First-principles data

crystal	symmetry	method	result	experimental value
Ca12Al14O33 (calcium aluminum oxide)	#82	HSE06 hybrid DFT	calculated minimum direct energy gap 3.17 eV; calculated band gap in the presence of spin-orbit coupling 3.16 eV	Ca12Al14O33 (C12A7, I-43d): band gap 7.0 eV; Ca12Al14O33 (I-43d): band gap 7.0 eV (stoichiometric insulating C12A7, approximate)
CuSbTe2	#166	HSE06 hybrid DFT	calculated minimum direct energy gap 0.70 eV	-
CdMg2SeS2	#36	GW (G₀W₀@r2SCAN)	calculated minimum direct energy gap 4.13 eV; QP renormalization factor Z_VBM 0.78; QP renormalization factor Z_CBM 0.82; calculated band gap in the presence of spin-orbit coupling 4.07 eV; calculated direct gap E_g,dir with spin-orbit coupling included 4.07 eV	-
BeAlH5 (beryllium aluminum hydride)	#4	HSE06 hybrid DFT	calculated minimum direct energy gap 4.78 eV; calculated band gap in the presence of spin-orbit coupling 4.78 eV	-